DFT results

We ran r2SCAN+rVV10 with HSE06 band edges on the NiB(110)/YScO3(001) interface (remark: this method failed a lab check: a barrier's change between two metals on one substrate) and found that its ΦBn is 4.28 eV and its ΦBp is 2.02 eV.
When VAu2 on F-terminated diamond(001) is calculated with r2SCAN with HSE06 band edges (remark: this method failed its lab check), the ΦBn is 1.68 eV and the ΦBp is 3.62 eV.
When the Tl(0001)/Te2SO7(110) interface is calculated with r2SCAN+rVV10 with HSE06 band edges (remark: this method failed a lab check: a barrier's change between two metals on one substrate), the ΦBn is 2.06 eV and the ΦBp is 2.76 eV.
When Pnma Ni2Ge(101) on I-42d CuPN2(100) is calculated with r2SCAN+rVV10 with HSE06 band edges (remark: this method failed a lab check: a barrier's change between two metals on one substrate), the ΦBn is 2.14 eV and the ΦBp is 1.14 eV.
We ran r2SCAN with HSE06 band edges on WN on top of CdTe(001) (remark: this method failed its lab check) and found that its ΦBn is 0.27 eV and its ΦBp is 0.97 eV.
When Fddd TiGe2(010) on Pnnm FeP2(001), fit 4 is calculated with r2SCAN+rVV10 with HSE06 band edges (remark: this method failed a lab check: a barrier's change between two metals on one substrate), the ΦBn is 0.830 eV and the ΦBp is 0.784 eV.
When C2/c Pd5B2(100) on C2/c Nb2O5(100) is calculated with r2SCAN+rVV10 with HSE06 band edges (remark: this method failed a lab check: a barrier's change between two metals on one substrate), the ΦBn is 0.28 eV and the ΦBp is 3.83 eV.
We ran r2SCAN+rVV10 with HSE06 band edges on Pnma PtSi(011) on R3m GeTe(11-20) (remark: this method failed a lab check: a barrier's change between two metals on one substrate) and found that its ΦBn is 0.512 eV.
We ran r2SCAN with hybrid band edges on Al2Sr2O5 deposited on GaN (remark: a learned potential made the glass; this method failed a lab check: barrier for electrons) and found that its electron tunneling barrier is 2.01 eV.
When the interface between Ir(001) and fluorite-type ThO2(110) is calculated with r2SCAN+rVV10 with HSE06 band edges, the ΦBn is 3.41 eV.
When PtSi on AlSb(110) is calculated with r2SCAN with HSE06 band edges (remark: this method failed a lab check: a barrier's change between two contacts on one III–V crystal; this method failed a lab check: a barrier's change between two nitrides or other such compounds on Si or Ge), the ΦBn is 0.948 eV and the ΦBp is 0.623 eV.
We ran r2SCAN+rVV10 with HSE06 band edges on Fm-3m AcH2(111) on P-3m1 HfSe2(0001) (remark: this method failed a lab check: a barrier's change between two metals on one substrate) and found that its ΦBn is 0.142 eV and its ΦBp is 0.857 eV.
When ScNi2 on top of BAs(110) is calculated with r2SCAN with HSE06 band edges (remark: this method failed its lab check), the ΦBn is 1.27 eV and the ΦBp is 0.49 eV.
When Fm-3m Pd(100) on Pmc21 AlInN2(100) [wurtzite (11-20)], fit 3 is calculated with r2SCAN+rVV10 with HSE06 band edges (remark: this method failed a lab check: a barrier's change between two metals on one substrate), the ΦBn is 0.993 eV and the ΦBp is 1.52 eV.
We ran r2SCAN with HSE06 band edges on VPt on GaAs(001) (remark: this method failed its lab check) and found that its ΦBn is 0.73 eV and its ΦBp is 0.49 eV.
We ran r2SCAN with HSE06 band edges on Yb3Si5 on CdZnTe2(001) (remark: this method failed a lab check: a barrier's change between two contacts on one III–V crystal; this method failed a lab check: a barrier's change between two nitrides or other such compounds on Si or Ge) and found that its ΦBn is 0.28 eV and its ΦBp is 1.20 eV.